Calculated properties

1. CoRhTa (P6<sub>3</sub>/mmc), -1.5% (0001) biaxial strain: GGA-PBEsol lowest optical phonon at the zone centre (negative if imaginary) 75.04 cm⁻¹
2. AlMgNi<sub>2</sub> (Fm-3m): GGA-PBEsol lowest optical phonon at the zone centre (negative if imaginary) 163.7 cm⁻¹
3. tetragonal yttrium disilicide, biaxially strained by +1.5% in the (001) plane, cell otherwise fixed: HISS lowest optical phonon at the zone centre (negative if imaginary) 92.97 cm⁻¹
4. BaGe<sub>2</sub>O<sub>5</sub> (barium digermanate) (C2/c): SevenNet-0 (machine-learned potential) lowest optical phonon at the zone centre (negative if imaginary) -105.1 cm⁻¹
5. AuIrMg<sub>4</sub>Sn<sub>2</sub> (P-6m2): PET-OMAD-S (machine-learned potential) lowest optical phonon at the zone centre (negative if imaginary) -34.46 cm⁻¹
6. B2PAs (P-4m2), +0.75% biaxial strain in the (100) plane: GFN1-xTB (tight binding) lowest optical phonon at the zone centre (negative if imaginary) 219.2 cm⁻¹
7. V5Pt (Cmmm): PET-OMat-S (machine-learned potential) lowest optical phonon at the zone centre (negative if imaginary) 128.4 cm⁻¹
8. nickel orthosilicate spinel: rigid-ion Morse (force field) lowest optical phonon at the zone centre (negative if imaginary) 161.3 cm⁻¹
9. BeMgS<sub>4</sub>Zn<sub>2</sub> (P3m1): GGA-PBEsol lowest optical phonon at the zone centre (negative if imaginary) 56.26 cm⁻¹
10. Fe<sub>2</sub>MnNZn (P4/mmm), -1% (110) biaxial strain: PET-OMat-S (machine-learned potential) lowest optical phonon at the zone centre (negative if imaginary) 158.7 cm⁻¹
11. cobalt triantimonide skutterudite, 1 GPa: GGA-PBEsol lowest optical phonon at the zone centre (negative if imaginary) 79.07 cm⁻¹, mean lattice thermal conductivity at 300 K 11.84 W/(m K), mean lattice thermal conductivity at 300 K with a single isotope of each element 11.98 W/(m K) [measured: CoSb3 (skutterudite, Im-3) at ambient pressure: thermal conductivity 10 W/(m K) (298 K)]
12. Rb2CaMgSb2 (P-4m2): SOGGA lowest optical phonon at the zone centre (negative if imaginary) 58.47 cm⁻¹
13. TaTi<sub>5</sub> (P-62m): EAM (force field) lowest optical phonon at the zone centre (negative if imaginary) 92.12 cm⁻¹
14. CuO<sub>7</sub>P<sub>2</sub>Zn (P1): r²SCAN lowest optical phonon at the zone centre (negative if imaginary) 76.74 cm⁻¹
15. CuInO<sub>3</sub>SSr<sub>2</sub> (P4/nmm), -0.8% (001) biaxial strain: HSE lowest optical phonon at the zone centre (negative if imaginary) -34.11 cm⁻¹
16. CaO<sub>5</sub>V<sub>2</sub> (Pmmn): GGA-PBEsol lowest optical phonon at the zone centre (negative if imaginary) 89.07 cm⁻¹
17. Cu<sub>4</sub>MgTi (Cmmm), with the lattice vectors of MgTiAu<sub>4</sub>: GGA-PBEsol lowest optical phonon at the zone centre (negative if imaginary) 21.93 cm⁻¹
18. Ni<sub>12</sub>PtSn<sub>3</sub> (P4/mmm): MACE-MPA-0 (machine-learned potential) lowest optical phonon at the zone centre (negative if imaginary) 64.01 cm⁻¹
19. FeMn<sub>3</sub>Ni<sub>2</sub> (P4/mmm), -1.5% (110) biaxial strain: r²SCAN lowest optical phonon at the zone centre (negative if imaginary) 145.3 cm⁻¹
20. C<sub>3</sub>N<sub>6</sub>Y<sub>2</sub> (C2/m): PET-MAD-S 1.6 (machine-learned potential) lowest optical phonon at the zone centre (negative if imaginary) 104.8 cm⁻¹, mean lattice thermal conductivity at 300 K 5.937 W/(m K), mean lattice thermal conductivity at 300 K with a single isotope of each element 5.939 W/(m K)
21. Mo<sub>4</sub>SSe<sub>9</sub>Ti (P3m1): rVV10 lowest optical phonon at the zone centre (negative if imaginary) 14.41 cm⁻¹
22. CuNaS (F-43m): PET-MAD-S 1.6+D3(BJ) (machine-learned potential) lowest optical phonon at the zone centre (negative if imaginary) 83.52 cm⁻¹
23. Ag<sub>2</sub>CdGeSe<sub>2</sub>Te<sub>2</sub> (C2), [010] axis strained uniaxially by +1%: DFT-LDA lowest optical phonon at the zone centre (negative if imaginary) 29.33 cm⁻¹
24. C<sub>2</sub>Cr<sub>2</sub>NNb (Amm2): r²SCAN lowest optical phonon at the zone centre (negative if imaginary) 271.6 cm⁻¹